r2SCAN+DMFT at 600 K with no U on the anions, paramagnetic, from the conductivity under 0.5 eV run on NiCoO3 in R-3 finished: plasma energy of the conductivity under 0.5 eV by DMFT = 2.46 eV